DFT (r2SCAN) gives SrAg<sub>2</sub>SiO<sub>3</sub>Se (space group P1) an energy of formation of -1.79 eV/atom.